Computed values

When the (101̄2) face of ZnNiPr [P6̄2m] (NSP calculation) is calculated with r²SCAN, the surface energy is 1.08 J/m2.